Calculated properties

When TiSnNbO6 (P-31c, No. 163) is calculated with r2SCAN+U, the root-mean-square displacement of Ti along one axis at 0 K is 0.040 Å, the root-mean-square displacement of Sn along one axis at 0 K is 0.032 Å, the root-mean-square displacement of Nb along one axis at 0 K is 0.033 Å and the root-mean-square displacement of O along one axis at 0 K is 0.054 Å.
We ran r2SCAN on Nb2CAs MAX phase and found that its root-mean-square displacement of Nb along one axis at 0 K is 0.032 Å, its root-mean-square displacement of C along one axis at 0 K is 0.053 Å and its root-mean-square displacement of As along one axis at 0 K is 0.035 Å.
We ran r2SCAN+rVV10 on Rb3Se2S (P-62m, No. 189) and found that its root-mean-square displacement of Rb along one axis at 0 K is 0.055 Å, its root-mean-square displacement of Se along one axis at 0 K is 0.054 Å and its root-mean-square displacement of S along one axis at 0 K is 0.066 Å.
When Sr5CaS6 (C2/m, No. 12) is calculated with r2SCAN+rVV10, the root-mean-square displacement of Sr along one axis at 0 K is 0.042 Å, the root-mean-square displacement of Ca along one axis at 0 K is 0.052 Å and the root-mean-square displacement of S along one axis at 0 K is 0.053 Å.
We ran r2SCAN on PdPtF6 (R-3) and found that its root-mean-square displacement of Pd along one axis at 0 K is 0.037 Å, its root-mean-square displacement of Pt along one axis at 0 K is 0.030 Å and its root-mean-square displacement of F along one axis at 0 K is 0.063 Å.
We ran r2SCAN+U on ZnV3O7 (P-1) and found that its root-mean-square displacement of Zn along one axis at 0 K is 0.044 Å, its root-mean-square displacement of V along one axis at 0 K is 0.044 Å and its root-mean-square displacement of O along one axis at 0 K is 0.054 Å.
When AgCd2GaS4 (I-42m, No. 121) is calculated with r2SCAN, the root-mean-square displacement of Ag along one axis at 0 K is 0.055 Å, the root-mean-square displacement of Cd along one axis at 0 K is 0.047 Å, the root-mean-square displacement of Ga along one axis at 0 K is 0.044 Å and the root-mean-square displacement of S along one axis at 0 K is 0.053 Å.
When InCr(BO3)2 (R-3, No. 148) is calculated with r2SCAN+U, the root-mean-square displacement of In along one axis at 0 K is 0.032 Å, the root-mean-square displacement of Cr along one axis at 0 K is 0.035 Å, the root-mean-square displacement of B along one axis at 0 K is 0.050 Å and the root-mean-square displacement of O along one axis at 0 K is 0.052 Å.
When ErBi2O4Cl (P4/mmm, No. 123) is calculated with r2SCAN, the root-mean-square displacement of Er along one axis at 0 K is 0.031 Å, the root-mean-square displacement of Bi along one axis at 0 K is 0.029 Å, the root-mean-square displacement of O along one axis at 0 K is 0.055 Å and the root-mean-square displacement of Cl along one axis at 0 K is 0.065 Å.
We ran r2SCAN on Y2BeO4 (Pnma, No. 62) and found that its root-mean-square displacement of Y along one axis at 0 K is 0.035 Å, its root-mean-square displacement of Be along one axis at 0 K is 0.059 Å and its root-mean-square displacement of O along one axis at 0 K is 0.056 Å.
We ran r2SCAN on Rb2NbF6 (P-3m1, No. 164) and found that its root-mean-square displacement of Rb along one axis at 0 K is 0.053 Å, its root-mean-square displacement of Nb along one axis at 0 K is 0.041 Å and its root-mean-square displacement of F along one axis at 0 K is 0.076 Å.
When MnWO4 (P2/c, No. 13) is calculated with r2SCAN+U, the root-mean-square displacement of Mn along one axis at 0 K is 0.043 Å, the root-mean-square displacement of W along one axis at 0 K is 0.028 Å and the root-mean-square displacement of O along one axis at 0 K is 0.055 Å.